rhombohedral bismuth selenide Bi₂Se₃ in R3̄c, #167 | r²SCAN+D4 | unit cell volume (hexagonal axes) 931.2 Å³ | number of formula units Z 6 | volume per atom 31.04 Å³
KZnGa3P4 in R3m | GGA-PBEsol | unit cell volume (hexagonal axes, Z = 3) 569.4 Å³
rhombohedral Lu₂CTe in R3̄m, #166 | GGA-PBEsol | unit cell volume (hexagonal axes) 238.2 Å³ | number of formula units Z 3 | volume per atom 19.85 Å³
GeSnC in Ima2 | HSE | unit cell volume 216.4 Å³ | number of atoms in the cell 12 | volume per atom 18.03 Å³
monoclinic actinium nickel vanadium oxide Ac₂NiVO₆ in C2/m, #12 | r²SCAN | unit cell volume 246.8 Å³ | number of formula units Z 2
tetragonal cesium magnesium phosphide CsMgP in P4/nmm, #129 | PET-MAD-S 1.6 (machine-learned potential) | unit cell volume 173.6 Å³ | number of formula units Z 2
rhombohedral Mg-Sn compound Mg₉Sn₅ in R3̄, #148 | r²SCAN | unit cell volume (hexagonal axes) 2016 Å³ | number of formula units Z 6
orthorhombic potassium lanthanum tin oxide KLaSn₂O₆ in Pmm2, #25 | GGA-PBE | unit cell volume (Z = 1) 138.9 Å³
orthorhombic rubidium silver nickel fluoride RbAgNiF₅ in Imma, #74 | PBE+U | unit cell volume (Z = 4) 531.8 Å³
tetragonal potassium gadolinium telluride KGdTe₄ in P4/nbm, #125 | GGA-PBEsol | unit cell volume (Z = 2) 398.8 Å³
tetragonal Pt-Ni-Cu-Al compound PtNiCuAl₃ in P4mm, #99 | MACE-MPA-0 (machine-learned potential) | unit cell volume 78.99 Å³ | number of atoms in the cell 6
zinc-blende GaAs in F-43m | MACE-MPA-0 (machine-learned potential) | unit cell volume 189.0 Å³ | number of formula units Z 4
chalcopyrite CdSnP2 in I-42d | r²SCAN | unit cell volume 407.7 Å³ | number of atoms in the cell 16 | volume per atom 25.48 Å³
rhombohedral Ba₃(BO₃)₂ in R3̄c, #167 | r²SCAN | unit cell volume (hexagonal axes) 1060 Å³ | number of atoms in the cell 66 | volume per atom 16.06 Å³
rhombohedral Lu₂SiCl₂ in R3̄m, #166 | r²SCAN+D4 | unit cell volume (hexagonal axes) 372.8 Å³ | number of formula units Z 3
monoclinic Hf₄CN₂ in C2/m, #12 | r²SCAN | unit cell volume 189.8 Å³ | number of formula units Z 2
rhombohedral BiSbTe₃ in R3m, #160 | MACE-MPA-0+D3(BJ) (machine-learned potential) | unit cell volume (hexagonal axes) 490.9 Å³ | number of atoms in the cell 15 | volume per atom 32.73 Å³
orthorhombic iridium aluminum oxide IrAlO₄ in Cmmm, #65 | GGA-PBEsol | unit cell volume (12 atoms) 117.9 Å³ | volume per atom 9.824 Å³
W2IrB in Cmcm | GGA-PBE | unit cell volume (16 atoms) 208.5 Å³ | volume per atom 13.03 Å³
cubic Zr-Fe-Au compound ZrFe₄Au in F4̄3m, #216 | DFT-LDA | unit cell volume 305.0 Å³ | number of formula units Z 4
C6H13FO5 in P21 | r²SCAN+rVV10 | unit cell volume (50 atoms) 374.0 Å³ | volume per atom 7.480 Å³
Zn2Si in Fm-3m | WC | unit cell volume (12 atoms) 197.5 Å³
orthorhombic silver selenide Ag₂Se₃ in Fdd2, #43 | r²SCAN+rVV10 | unit cell volume (40 atoms) 988.0 Å³
monoclinic WMoP₂As₂ in Cm, #8 | GGA-PBEsol | unit cell volume 186.3 Å³ | number of formula units Z 2 | volume per atom 15.53 Å³